First-principles data

r²SCAN+rVV10 run on C14H9ClF2O2S (P-1) finished: field gradient Vzz (S) = -1.23 ×10²¹ V/m², field gradient's asymmetry (S) = 0.15, quadrupole coupling size (S) = 2.07 MHz, highest NQR line (S) = 1.04 MHz, field gradient Vzz (Cl) = 35.0 ×10²¹ V/m², field gradient's asymmetry (Cl) = 0.12
r²SCAN run on intermetallic MoPd₄ (R-3m), (10-11)-oriented surface, 4.7 Å thick film finished: mean distance to the nearest neighbour = 2.597 Å, distance between the film's outermost nuclei = 4.515 Å, shortest distance between two atoms = 2.411 Å
HSE run on Lu2ZnO4 (C2/m), (001) surface, ending in O over Lu, from the bulk band edges finished: surface electron affinity = 2.74 eV
r²SCAN run on HfSiCSn (R3m) finished: lowest optical phonon at the zone centre (negative if imaginary) = 32.67 cm⁻¹